| crystal | space group | case | theory | result |
|---|---|---|---|---|
| calcium fluorovanadate (Ca<sub>5</sub>V<sub>3</sub>O<sub>12</sub>F) | P-1 | - | r2SCAN shifted to the HSE06 gap | refractive index at 589 nm (at 29° from a) 1.93; refractive index at 589 nm (at 33° from b) 1.94; refractive index at 589 nm (at 25° from c) 1.95 |
| SrScSi4N7 | P63mc | holes | r2SCAN + spin-orbit coupling | Seebeck coefficient at 600 K (doping 1e+18 per cm³) 754 μV/K; Seebeck coefficient at 600 K (doping 1e+19 per cm³) 555 μV/K; Seebeck coefficient at 600 K (doping 1e+20 per cm³) 357 μV/K; Seebeck coefficient at 600 K (doping 1e+21 per cm³) 158 μV/K |
| BiGaSe<sub>3</sub> | Ama2 | holes | HSE06 + spin-orbit coupling | Seebeck coefficient at 300 K (doping 1e+18 per cm³) 569 μV/K; Seebeck coefficient at 300 K (doping 1e+19 per cm³) 375 μV/K; Seebeck coefficient at 300 K (doping 1e+20 per cm³) 205 μV/K; Seebeck coefficient at 300 K (doping 1e+21 per cm³) 75 μV/K |
| Mg30CoAlO32 | P4/mmm | - | r2SCAN+U | elastic constant (C11) 311 GPa; elastic constant (C12) 98.0 GPa; elastic constant (C13) 96.3 GPa; elastic constant (C33) 312 GPa; elastic constant (C44) 150 GPa; elastic constant (C66) 151 GPa |
| Ba<sub>3</sub>Al<sub>2</sub>Sn<sub>2</sub> | Immm | - | r2SCAN | bulk modulus 33 GPa |
| Zr4NiGe | P4/mcc | - | r2SCAN | field gradient Vzz (Zr) 5.75 ×10²¹ V/m²; field gradient's asymmetry (Zr) 0.33; quadrupole coupling size (Zr) 24.5 MHz; highest NQR line (Zr) 7.19 MHz; field gradient Vzz (Ni) 2.27 ×10²¹ V/m²; field gradient's asymmetry (Ni) 0.00 |
| Sc<sub>3</sub>WRu<sub>4</sub> | P4/mmm | - | LDA | volume 15.2 Å³ per atom |
| NbS<sub>2</sub>/ML PtSe<sub>2</sub> junction | - | - | r2SCAN+rVV10 | unrelaxed work of separation 0.311 J/m²; spacing 3.194 Å; work function of the contact 6.305 eV; change of vacuum level on adding the sheet -0.601 eV |
| Cs<sub>2</sub>LiNp<sub>3</sub>O<sub>12</sub> | R-3m | - | r2SCAN | bulk over shear modulus 1.82; longitudinal sound speed 3.65 km/s; transverse sound speed 2.05 km/s; mean sound speed 2.29 km/s; Debye temperature 262 K; minimum lattice thermal conductivity 0.64 W/(m K) |
| UCuPN | P4/nmm | - | r2SCAN | magnetic moment 0.27 μB per atom |
| LiFeSi<sub>2</sub>O<sub>6</sub> pyroxene | C2/c | - | r2SCAN+U shifted to the HSE06 gap | onset of direct absorption at 1 per μm 4.13 eV; computed onset above band gap 0.11 eV; onset of direct absorption at 10 per μm 4.56 eV; direct absorption at 589 nm 0.00 per μm; efficiency of an ideal solar cell 0.5 μm thick by direct absorption 0.0 % |
| PtAlSi | F-43m | - | r2SCAN | colour CIELAB (L*) 70; colour CIELAB (a*) 33; colour CIELAB (b*) 27; colour CIELAB (C*) 43 |